DFT results

compound, space group, case, theory, defect's Huang-Rhys factor
LiPb3SiSe4Cl3, P63, As on Se's site, "the study of a defect (r²SCAN, along one configuration coordinate)", 20.8